First-principles data

Task: estimate the DFT-r2SCAN result for BaPd4Ge4 (No. 87).
Answer: E_above_hull 85 meV/atom, E_coh per atom 4.27 eV/atom, DOS at the Fermi level 0.31 per eV per atom, band value of the electronic specific heat coefficient 6.48 mJ/(mol K²) and mass density 7.87 g/cc

Task: estimate the DFT-r2SCAN result for Ni2Ga (No. 194).
Answer: E_above_hull 32 meV/atom, E_coh per atom 4.35 eV/atom, DOS at the Fermi level 0.39 per eV per atom, band value of the electronic specific heat coefficient 2.76 mJ/(mol K²) and mass density 9.05 g/cc

Task: estimate the PBEsol+DMFT result for WMoSi3C5 (No. 160).
Answer: electronic specific heat coefficient 7.19 mJ/(mol K²)

Task: estimate the DFT-r2SCAN result for BaLaAg3 (No. 63).
Answer: E_above_hull 29 meV/atom, E_coh per atom 3.17 eV/atom, DOS at the Fermi level 0.62 per eV per atom, band value of the electronic specific heat coefficient 7.30 mJ/(mol K²) and mass density 6.81 g/cc

Task: estimate the r2SCAN+U result for orthorhombic SmTiO3.
Answer: vibrational contribution to the entropy at 50 K 6.5 J/(mol K), vibrational contribution to the entropy at 100 K 24.0 J/(mol K), vibrational contribution to the entropy at 200 K 65.0 J/(mol K), vibrational contribution to the entropy at 298 K 101.0 J/(mol K), vibrational contribution to the entropy at 600 K 178.0 J/(mol K) and vibrational contribution to the entropy at 1000 K 239.5 J/(mol K)

Q: What does PBEsol+DMFT give for CoPd4In5 (P4/mmm)?
A: The electronic specific heat coefficient is 18.64 mJ/(mol K²).

Q: What does PBEsol+DMFT give for Hf2VAl (No. 123)?
A: The electronic specific heat coefficient is 27.344 mJ/(mol K²).

Q: What does PET-OMat, harmonic, on a structure that the potential relaxed and DFT didn't give for PrEuTiO4 (No. 9)?
A: The first phononic band gap edge ratio from a machine-learned interatomic potential (upper/lower, 1 when there is no gap) is 1.02, the zero-point vibrational energy (ZPVE) from a machine-learning interatomic potential is 49.2 meV/atom and the harmonic lattice entropy at 298 K from ML force field phonons is 182.0 J/(mol K).

Task: estimate the DFT-r2SCAN result for lanthanum disilicate (La2Si2O7) (No. 1).
Answer: vibrational contribution to the entropy at 50 K 14 J/(mol K), vibrational contribution to the entropy at 100 K 53 J/(mol K), vibrational contribution to the entropy at 200 K 134 J/(mol K), vibrational contribution to the entropy at 298 K 202 J/(mol K), vibrational contribution to the entropy at 600 K 358 J/(mol K) and vibrational contribution to the entropy at 1000 K 487 J/(mol K)

Q: What does DFT-r2SCAN give for Sm2Rh3Ge5 (Ibam)?
A: The E_above_hull is 0.0 meV/atom, the DOS at the Fermi level is 0.43 per eV per atom, the band value of the electronic specific heat coefficient is 10.1 mJ/(mol K²), the mass density is 8.95 g/cc and the total magnetization excluding 4f moments is 0.00 μB per formula unit.

Task: estimate the DFT-r2SCAN result for CeVOSe2 (No. 12).
Answer: E_above_hull 0.0 meV/atom, E_coh per atom 5.49 eV/atom, DOS at the Fermi level 0.76 per eV per atom, band value of the electronic specific heat coefficient 8.95 mJ/(mol K²) and mass density 6.47 g/cc

Task: estimate the DFT-r2SCAN result for Sc2RuIn2 (No. 139).
Answer: E_above_hull 95 meV/atom, E_coh per atom 4.30 eV/atom, DOS at the Fermi level 0.43 per eV per atom, band value of the electronic specific heat coefficient 5.05 mJ/(mol K²) and mass density 6.76 g/cc